Simulation summary

bcc Nb(110)/hexagonal BN(0001) interface
functional: r2SCAN+rVV10
shortest distance across the interface: 2.31 Å
interface dipole (ID): 1.43 eV

MgTiF$_{6}$ in P-31c, -1.5% uniaxial strain along [0001]
functional: hybrid DFT (HSE06)
computed direct gap E$_{g}$,dir: 7.043 eV
energy difference ΔE with respect to the unstrained lattice: 1.243 meV per atom
uniaxial stress (tension positive): -1.517 GPa